{"formula": "AgAlSiSe4", "sg": "I-4", "case": "Sr on Ag's site, in the growth that favours it most", "xc": "r2SCAN+rVV10 with HSE06 band edges", "defect formation energy at the valence band maximum (q = +1) [eV]": 0.60, "defect formation energy at the valence band maximum (q = -1) [eV]": 5.83}
{"formula": "barium bismuth indium selenide Ba2BiInSe5", "sg": "Cmc2_1", "case": "Pb_Bi defect, under the most favorable growth conditions for the defect", "xc": "r2SCAN+rVV10 with HSE06 band edges", "defect formation energy at the valence band maximum (q = -1) [eV]": 0.93}
{"formula": "Mg2HgSe3", "sg": "Cc", "case": "Se vacancy, site 4a at 0.37 0.09 0.12, in the growth that favours it most", "xc": "r2SCAN+rVV10 with HSE06 band edges", "defect formation energy at the valence band maximum (q = +2) [eV]": -0.19, "defect formation energy at the valence band maximum (q = 0) [eV]": 1.93, "defect formation energy at the valence band maximum (q = -1) [eV]": 4.03, "defect formation energy at the valence band maximum (q = -2) [eV]": 5.92}
{"formula": "potassium telluride K2Te", "sg": "Fm-3m", "case": "I_Te defect, under the most favorable growth conditions for the defect", "xc": "r2SCAN+rVV10 with HSE06 band edges", "defect formation energy at the valence band maximum (q = +1) [eV]": -2.03, "defect formation energy at the valence band maximum (q = 0) [eV]": 0.82}
{"formula": "mercury zinc sulfide HgZnS2", "sg": "P-4m2", "case": "Er_Hg defect, under the most favorable growth conditions for the defect", "xc": "r2SCAN with HSE06 band edges", "defect formation energy at the valence band maximum (q = +1) [eV]": -0.04, "defect formation energy at the valence band maximum (q = 0) [eV]": 1.49}
{"formula": "BiGaTe", "sg": "Cm", "case": "O on Te's site, site 2a at 0.78 0 0.21, in the growth that favours it most", "xc": "r2SCAN+rVV10 with HSE06 band edges", "defect formation energy at the valence band maximum (q = 0) [eV]": 1.40, "defect formation energy at the valence band maximum (q = -1) [eV]": 3.10, "defect formation energy at the valence band maximum (q = -2) [eV]": 4.43}
{"formula": "LiSi2N3", "sg": "Cmc2_1", "case": "Si_N defect, Wyckoff position 4a at (0, 0.23, 0.57), chemical potentials most favourable to the defect", "xc": "r2SCAN with HSE06 band edges", "remark": "further charges may be stable", "defect formation energy at the valence band maximum (q = +2) [eV]": 0.74, "defect formation energy at the valence band maximum (q = +1) [eV]": 2.74, "defect formation energy at the valence band maximum (q = 0) [eV]": 4.81, "defect formation energy at the valence band maximum (q = -1) [eV]": 8.32}
{"formula": "barium yttrium copper telluride BaYCuTe3", "sg": "Cmcm", "case": "Ba_Y defect, under the most favorable growth conditions for the defect", "xc": "r2SCAN+rVV10 with HSE06 band edges", "defect formation energy at the valence band maximum (q = 0) [eV]": 1.42, "defect formation energy at the valence band maximum (q = -1) [eV]": 1.45}
{"formula": "Al5As3S3", "sg": "Pmm2", "case": "O_As defect, Wyckoff 1c, x = 0.5, y = 0, z = 0.26, in the chemical potential limit that most favors the defect", "xc": "r2SCAN with HSE06 band edges", "remark": "further charges may be stable", "defect formation energy at the valence band maximum (q = +1) [eV]": 1.12, "defect formation energy at the valence band maximum (q = 0) [eV]": 2.53, "defect formation energy at the valence band maximum (q = -1) [eV]": 3.93}
{"formula": "Sc2GeSe4", "sg": "Fd-3m", "case": "Sc_i defect, under the most favorable growth conditions for the defect", "xc": "r2SCAN+rVV10 with HSE06 band edges", "defect formation energy at the valence band maximum (q = +3) [eV]": 1.82, "defect formation energy at the valence band maximum (q = +2) [eV]": 2.08}
{"formula": "paralaurionite (Pb(OH)Cl)", "case": "C_O defect, under the most favorable growth conditions for the defect", "xc": "r2SCAN+rVV10 with HSE06 band edges", "defect formation energy at the valence band maximum (q = -2) [eV]": 10.41, "defect formation energy at the valence band maximum (q = -3) [eV]": 14.95}
{"formula": "SiP2O7", "sg": "P63/m", "case": "Si vacancy, in the growth that favours it most", "xc": "r2SCAN with HSE06 band edges", "defect formation energy at the valence band maximum (q = +2) [eV]": 6.31, "defect formation energy at the valence band maximum (q = +1) [eV]": 6.75, "defect formation energy at the valence band maximum (q = 0) [eV]": 8.37, "defect formation energy at the valence band maximum (q = -1) [eV]": 10.83, "defect formation energy at the valence band maximum (q = -3) [eV]": 17.30, "defect formation energy at the valence band maximum (q = -4) [eV]": 22.89}